Crystal & Space group & Theory & Result \\
\hline
HgCu$_{2}$SiTeS$_{3}$ & No. 8 & hybrid DFT (HSE06) & theoretical bandgap 1.21 eV \\
layered Li2MnO3 & C2/m & r2SCAN+U & root-mean-square displacement of oxygen atoms along a at 298 K 0.067 Å; r.m.s. amplitude of vibration of oxygen parallel to the b axis at 298 K 0.067 Å; rms vibrational amplitude of oxygen in the c direction at 298 K 0.068 Å \\